crystal & space group & case & theory & result \\
\hline
CoNiO2 & R-3m, rhombohedral & (0001) in-plane biaxial strain of +1.2% & rigid-ion Morse (force field) & lowest zone-center optical phonon frequency (negative if imaginary) -156.1 1/cm \\
GaO6Sc2V & R3, rhombohedral & - & r²SCAN+U & energy above the convex hull 52 meV/atom; volumetric mass density 4.74 g/cm³ \\
AgLu2Pd & P4/mmm, tetragonal & +0.5% uniaxial strain parallel to [110] & PBEsol+DMFT & largest screened d-shell local moment in the paramagnetic phase 0.019 μ_B; instantaneous d-shell moment (maximum over sites) 0.763 μ_B; quasiparticle mass enhancement factor m*/m_b 1.004 \\
Na2HfSe2S & C2/m & - & r2SCAN & volume 23 Å^3/atom \\
filled skutterudite Fe4LaSb12 & - & - & r2SCAN & net spin moment 0.0 Bohr magnetons per atom \\
GePtS2Se (20-1) surface & C2/m, monoclinic & outermost layer Se, subsurface Pt & r²SCAN+rVV10 & azimuthally averaged tensile surface stress 0.0 N/m \\
AsCrHf & P-62m, hexagonal & - & r2SCAN & density of states within about 0.4 eV of the Fermi energy 0.753 states/eV per atom \\
BaFeRuP2 & I-4m2 & - & r2SCAN & volume 19 Å^3/atom \\